First-principles data

1. monoclinic ZrO2, substitutional Ca impurity at the Zr site: PBE0 (remark: the host may rearrange around Ca_Zr(0)) transition level above valence band (0/-2) 1.64 eV
2. triclinic K4SnO4 (P-1), vacancy on the O sublattice, 2i site at (0.03, 0.8, 0.88): r2SCAN with HSE06 band edges (remark: further charges may be stable) transition level above valence band (+2/0) 2.24 eV, transition level below conduction band (+2/0) 1.77 eV
3. rhombohedral CuSbS3 (R-3), vacancy on the Cu sublattice: r2SCAN+rVV10 with HSE06 band edges transition level above valence band (0/-1) 0.85 eV, transition level below conduction band (0/-1) 0.02 eV
4. orthorhombic BaAl4S7 (Pmn21), Al on the S site, Wyckoff position 4b at (0.25, 0.17, 0.03): r2SCAN with HSE06 band edges (remark: further charges may be stable) transition level above valence band (+3/+1) 1.53 eV, transition level below conduction band (+3/+1) 2.62 eV, transition level above valence band (+1/0) 2.44 eV, transition level below conduction band (+1/0) 1.71 eV, transition level above valence band (0/-1) 2.50 eV, transition level below conduction band (0/-1) 1.65 eV
5. monoclinic Ba2B4Se13 (P21/c), H interstitial: r2SCAN with HSE06 band edges (remark: further charges may be stable) transition level above valence band (+1/-1) 0.82 eV, transition level below conduction band (+1/-1) 1.42 eV
6. Cu2CdGeTeS3 (Cm), Li on Cd's site: r2SCAN with HSE06 band edges transition level above valence band (0/-1) 0.05 eV, transition level below conduction band (0/-1) 1.15 eV
7. monoclinic TiSnO4 (Cm), vacancy on the O sublattice, Wyckoff position 2a (0.12, 0, 0.78): HSE06 (remark: further charges may be stable) transition level above valence band (+2/+1) 3.21 eV, transition level below conduction band (+2/+1) 0.46 eV
8. monoclinic AgMoO2(PO4) (P21/c), H interstitial: DD-RSH-CAM (remark: further charges may be stable) transition level above valence band (+1/0) 2.73 eV, transition level below conduction band (+1/0) 2.10 eV
9. monoclinic AgGaTeSe (Cc), Ga on the Ag site: r2SCAN+rVV10 with HSE06 band edges (remark: further charges may be stable) transition level above valence band (+2/0) 0.72 eV, transition level below conduction band (+2/0) 0.57 eV
10. rhombohedral BaZrO3 (R-3c), Zr on the Ba site: HSE06 (remark: further charges may be stable) transition level above valence band (+2/+1) 4.01 eV, transition level below conduction band (+2/+1) 0.69 eV
11. orthorhombic Ba2Y(CO3)2F3 (Pbcn), vacancy on the F sublattice, 4c lattice site at (0, 0.1, 0.25) in reduced coordinates: r2SCAN with HSE06 band edges (remark: further charges may be stable) transition level above valence band (+1/0) 5.29 eV, transition level below conduction band (+1/0) 2.07 eV, transition level above valence band (0/-1) 5.91 eV, transition level below conduction band (0/-1) 1.46 eV
12. cubic Mg3ZnTe4 (P-43m), substitutional F impurity at the Te site: r2SCAN+rVV10 with HSE06 band edges transition level above valence band (+1/-1) 1.96 eV, transition level below conduction band (+1/-1) 0.86 eV
13. orthorhombic Ba2Si (Pnma), substitutional La impurity at the Ba site, 4c lattice site at (0.15, 0.25, 0.58) in reduced coordinates: HSE06 (remark: further charges may be stable) transition level above valence band (+1/0) 0.30 eV, transition level below conduction band (+1/0) 0.00 eV
14. tetragonal HgCd3Te4 (I-42m), Te on the Hg site: DD-RSH-CAM (remark: further charges may be stable) transition level above valence band (+2/+1) 0.25 eV, transition level below conduction band (+2/+1) 1.22 eV, transition level above valence band (+1/0) 0.51 eV, transition level below conduction band (+1/0) 0.96 eV, transition level above valence band (0/-2) 1.38 eV, transition level below conduction band (0/-2) 0.09 eV
15. trigonal Cd2SeS (P3m1), S on the Cd site, 1b position, fractional coordinates 1/3, 2/3, 0.48: HSE06 transition level above valence band (+2/+1) 0.22 eV, transition level below conduction band (+2/+1) 1.51 eV, transition level above valence band (+1/0) 0.63 eV, transition level below conduction band (+1/0) 1.10 eV, transition level above valence band (0/-1) 1.26 eV, transition level below conduction band (0/-1) 0.48 eV
16. InVO4-III, In on the vanadium site: r2SCAN with HSE06 band edges transition level above valence band (+3/+2) 0.44 eV, transition level below conduction band (+3/+2) 4.27 eV, transition level above valence band (+2/+1) 1.75 eV, transition level below conduction band (+2/+1) 2.96 eV